Computed values

CCSD(T) embedded in RPA+ run on AsGa, interstitial O diffusion, charge state 0 (remark: The region's orbitals weren't clearly set apart from the rest in both structures, so the two regions may not be alike) finished: migration energy for three-dimensional diffusion = 1.70 eV
DFT-HSE06 run on GaSb in F-43m, B migration by the interstitial mechanism, zinc-blende, charge +1 finished: migration barrier in all three dimensions = 0.90 eV
RPA+ on r2SCAN's orbitals run on GaP, interstitial Mg diffusion, charge state +2 finished: migration energy for three-dimensional diffusion = 1.05 eV
RPA+ on HSE06's orbitals run on Si, interstitial Au diffusion, charge state +1 finished: migration energy for three-dimensional diffusion = 0.12 eV